Calculated properties

Compound & Space group & System & Functional & Remark & Result & lab value \\
\hline
Ba2YAlSe5 & P-1 & - & r²SCAN+rVV10 & - & elastic stiffness constant C$_{45}$ -1.6 GPa; elastic stiffness constant C$_{46}$ -1.4 GPa; elastic stiffness constant C$_{56}$ 0.2 GPa & - \\
TlAgYCl$_{5}$ & C2/c, #15 & - & r²SCAN+rVV10 & - & electric field gradient V$_{zz}$ at Tl 9.59 ×10²¹ V/m²; quadrupole asymmetry parameter for thallium 0.77; electric field gradient V$_{zz}$ at Ag -5.65 ×10²¹ V/m²; quadrupole asymmetry parameter for silver 0.44; electric field gradient V$_{zz}$ at Y -3.92 ×10²¹ V/m²; quadrupole asymmetry parameter for yttrium 0.89 & - \\
Sr$_{3}$CaBi$_{2}$ & Ibam, #72 & - & r²SCAN+rVV10 shifted to the HSE06 gap & - & n$_{a}$(589 nm) 2.98; refractive index n along [010] at λ = 589 nm 3.12; refractive index along the c axis at 589 nm 2.96 & - \\
Pd$_{2}$Ag$_{3}$ & P4/mmm, #123 & - & DFT (r2SCAN) & - & intraband plasma frequency 6.03 eV; RMS Fermi velocity 10.2 ×10⁵ m/s; λ × ρ$_{0}$ 14.7 ×10⁻¹⁶ Ω m²; min. plasma freq. 5.95 eV; maximum Drude plasma frequency 6.07 eV; product of resistivity and electron mean free path along the most favourable axis 14.1 ×10⁻¹⁶ Ω m² & - \\
Ag$_{3}$TaTe$_{2}$Se$_{2}$ & Cmm2, #35 & - & r²SCAN+rVV10 shifted to the HSE06 gap & - & theoretical absorption edge offset above E$_{g}$ 0.54 eV; E$_{onset}$ (direct absorption, α = 10/μm) 2.82 eV; absorption coefficient at 589 nm from direct transitions 0.00 per μm; ideal PCE at 0.5 μm absorber thickness (direct transitions only) 9.2 % & - \\
CaAg$_{3}$Zn & I4mm, #107 & - & DFT (r2SCAN) & - & hyperbolic bandwidth 0.00 eV; average interband dielectric loss factor ε″ over the 800–2500 nm band 35 & - \\
C$_{10}$H$_{14}$CoN$_{8}$O$_{2}$ & P-1, #2 & - & r²SCAN+rVV10 & - & splitting between the top valence band and the next same-spin band 0.06 eV & - \\
Sc2IrSi3 & Cm & - & DFT (r2SCAN) & - & n(Sc 3d) per atom summed over filled states 2.0; mean energy of the filled scandium 3d states measured from the Fermi level -2.32 eV; n(Ir 5d) per atom summed over filled states 8.1; mean energy of the filled iridium 5d states measured from the Fermi level -3.60 eV; n(Si 3p) per atom summed over filled states 2.9; mean energy of the filled silicon 3p states measured from the Fermi level -4.12 eV & - \\
LaF$_{3}$ & P-3c1, #165 & - & DFT (r2SCAN) & - & energy above the convex hull 0.0 meV atom⁻¹; E$_{coh}$ per atom 6.15 eV atom⁻¹; density ρ 5.94 g/cm³ & cohesive energy 6.13 eV per atom (heats of formation), density 5.936 g/cm³ \\
ScCoGa$_{2}$ & Pnma, #62 & - & DFT (r2SCAN) & - & density of states at the Fermi level 0.60 per eV per atom & - \\
TaFe & R-3m & - & DFT (r2SCAN) & - & formation energy from the elements -0.09 eV atom⁻¹ & - \\
Zr$_{2}$InN & P6$_{3}$/mmc, #194 & - & DFT (r2SCAN) & - & lowest zone-centre optic mode frequency (negative when imaginary) 66.09 cm⁻¹ & - \\
In$_{2}$GeSe & I-42d, #122 & - & r²SCAN+rVV10 & - & density ρ 5.42 g/cm³; formation energy ΔE$_{cp}$ relative to the most competing phases 15 meV atom⁻¹; E$_{coh}$ per atom 3.33 eV atom⁻¹ & - \\
BaScV$_{2}$O$_{8}$ & P-3m1, #164 & - & DFT (r2SCAN) & - & formation energy from the elements -2.85 eV atom⁻¹ & - \\
TiF$_{3}$ & C2/c, #15 & - & r²SCAN+U and HSE06 & - & band center of the strongest IR absorption 500 cm⁻¹; absolute infrared intensity of the most intense band 556 km/mol; total infrared absorption intensity 1950 km/mol; maximum polar LO phonon wavenumber 703 cm⁻¹ & - \\
RbLaMgS3 & Cmcm & - & r²SCAN+rVV10 & - & shortest Mg–S distance 2.40 Å; shortest La–S distance 2.88 Å; shortest Rb–S distance 3.41 Å & - \\
Ag$_{2}$FeGeS$_{4}$ & I-4, #82 & - & r²SCAN shifted to the HSE06 gap & - & theoretical absorption edge offset above E$_{g}$ 0.03 eV; E$_{onset}$ (direct absorption, α = 10/μm) 2.67 eV; absorption coefficient at 589 nm from direct transitions 0.00 per μm; ideal PCE at 0.5 μm absorber thickness (direct transitions only) 18.0 % & - \\
TaPt$_{2}$Zn & P4/mmm, #123 & - & DFT (r2SCAN) & - & ρλ along the worst axis 11.9 ×10⁻¹⁶ Ω m² & - \\
K$_{2}$AgGeCl$_{5}$ & Cmc2$_{1}$, #36 & - & r²SCAN+rVV10 & - & Bader partial charge averaged over K sites 0.87 e; Bader partial charge averaged over Ag sites 0.59 e; Bader partial charge averaged over Ge sites 1.15 e; Bader partial charge averaged over Cl sites -0.69 e & - \\
Er3GeN2 & P63/mmc & (21-30) surface & DFT (r2SCAN) & - & work function Φ 2.61 eV & - \\
Li$_{8}$Nb$_{2}$O$_{9}$ & P-1, #2 & substitutional Mg impurity at the Li site, 2i Wyckoff site with reduced coordinates (0.29, 0.63, 0.05) & r²SCAN with HSE06 band edges & further charges may be stable & emission linewidth at 300 K for hole capture by the 0 charge state 0.69 eV & - \\
Y3Mn2Sb3O14 & R-3m & - & r²SCAN+U & - & electron effective mass m* 0.42 m_0 & - \\
ScAg$_{8}$Zn$_{2}$ & C2/m, #12 & - & DFT (r2SCAN) & - & bulk modulus B$_{0}$ 103 GPa & - \\
Sn3(P2O7)2 & P21/c & - & DFT (r2SCAN) & - & rms displacement of Sn along the a axis at 298 K 0.109 Å; u$_{rms}$(Sn) along b at 298 K 0.105 Å; Sn c-axis RMS displacement at 298 K 0.112 Å; rms displacement of P along the a axis at 298 K 0.095 Å; u$_{rms}$(P) along b at 298 K 0.096 Å; P c-axis RMS displacement at 298 K 0.100 Å & - \\
Ca$_{3}$Ta$_{2}$O$_{8}$ & R-3m, #166 & - & hybrid DFT (HSE06) & - & lowest zone-centre optic mode frequency (negative when imaginary) -59.34 cm⁻¹ & - \\
La2MgPt4Sb3 & P-4m2 & - & DFT (r2SCAN) & - & shortest Pt–Sb distance 2.59 Å; shortest Mg–Pt distance 2.66 Å; shortest La–Sb distance 3.41 Å & - \\
V$_{2}$Mn$_{3}$Al & P4/mmm, #123 & - & r²SCAN+rVV10 & doubtful & net magnetization 0.72 μ_B/atom & - \\
Hg$_{2}$Cd$_{2}$ZnTe$_{5}$ & C2, #5 & temperature: 900, bands: hse06, carriers: holes, doping: 19 & r²SCAN's bands fitted to HSE06's (with spin-orbit coupling) & - & E$_{g}$ of the adopted band structure in HSE06 with spin-orbit interaction 0.72 eV & - \\
Ra$_{2}$PtH$_{4}$ & I4/mmm, #139 & - & DFT (r2SCAN) & - & shortest Pt–H distance 1.66 Å; shortest Ra–H distance 2.70 Å & - \\
MgCrO$_{4}$ & Cmcm, #63 & - & DFT (r2SCAN) & - & size of the Cr NMR quadrupolar coupling C$_{Q}$ 4.61 MHz; highest Cr NQR frequency 2.66 MHz & - \\
SnBi4Se7 & P-3m1 & - & r²SCAN+rVV10 & - & lowest zone-centre optic mode frequency (negative when imaginary) 15.70 cm⁻¹ & - \\
La2Pd6BSn & C2/m & neutral La interstitial, 30-atom cell & DFT (r2SCAN) & - & largest displacement magnitude among host-lattice atoms 2.107 Å & - \\